First-principles data

MgNiSn$_{2}$ [No. 65] / r2SCAN / principal component of the electric field gradient at the magnesium site: 2.83 ×10²¹ V/m² / EFG asymmetry parameter η at the Mg site: 0.27 / magnitude of the Mg quadrupole coupling constant: 13.6 MHz / highest zero-field quadrupole resonance frequency of the Mg nuclei: 4.02 MHz / principal component of the electric field gradient at the nickel site: -2.26 ×10²¹ V/m² / EFG asymmetry parameter η at the Ni site: 0.24
B$_{2}$AsP [No. 115], O$_{\mathrm{P}}$ / r2SCAN with HSE06 band edges / number of unpaired spins in charge state +1: 0.00 / number of unpaired spins in charge state 0: 1
TaPd [P4/mmm] / PBEsol / DOS within ~0.4 eV of E$_{F}$: 0.690 states/eV per atom / highest zone-center phonon frequency of the computed cell: 217.3 cm-1
Fe$_{7}$GaN$_{2}$ [No. 225] / r2SCAN + SOC / μ$_{orb}$ of N (spins ∥ a): 0.003 μ_B
barium iron tantalate [No. 123], P4/mmm atomic arrangement with 67% mixed pairs / PBEsol (remark: not the ground state) / enthalpy of formation: -2.6 eV per atom
ZnInGaO4 [R3m], Zr on Ga's site / HSE06 (remark: further charges may be stable) / transition level ε(0/+1) measured from the VBM: 3.00 eV / transition level ε(0/+1) measured down from the CBM: 0.03 eV
MnAl [P4/mmm], spins 120° spiral / PBEsol / average distance from each atom to its closest neighbor: 2.579 Å
SrNiBi$_{3}$ [No. 31] / r2SCAN+rVV10 / density of states at the Fermi energy including spin-orbit interaction: 0.52 per eV per atom
TlGeI$_{3}$ [No. 62] / r2SCAN+rVV10 / volume per atom: 36 A^3/atom
InVO$_{2}$(SeO$_{3}$)$_{2}$ (110) surface [No. 6], terminated by O over OSe, a half-occupied layer of O and InOSe and, on the other side, terminated by a half-occupied layer of O over O, O, OSe, VO, In and O / r2SCAN / mean specific surface energy: 0.57 J m⁻² / mean tensile surface stress τ (in-plane average): -0.1 N/m
Zr$_{2}$Pd$_{2}$AlSb [No. 122], holes / r2SCAN + SOC (remark: The undoped crystal's own electrons and holes change the coefficient by 10 μV/K or more up to 10¹⁹ per cm³ at 600 K and up to 10²⁰ at 900 K, and the second set's often at heavier doping and lower temperature too. Those values, of which some even have their sign reversed, hang on the gap, and on giving electrons and holes the same relaxation time. HSE06 gives these bands a gap of 0.79 eV) / peak τ-scaled power factor σS²/τ at room temperature: 24 ×10¹⁰ W/(m K² s) / peak τ-scaled power factor σS²/τ at 600 K: 40 ×10¹⁰ W/(m K² s) / peak τ-scaled power factor σS²/τ at 900 K: 46 ×10¹⁰ W/(m K² s)
Pb2PuCl8 [C2/m] / r2SCAN+rVV10 / magnetisation μ$_{0M}$: 0.15 T